compound, space group, theory, result
C18H14CuN8, P-1, r2SCAN+rVV10, unit-cell volume 434.6 Å³; number of formula units Z 1; volume per atom 10.60 Å³
WAg2Ni, P4/mmm, r2SCAN+rVV10, unit-cell volume 60.47 Å³; number of formula units Z 1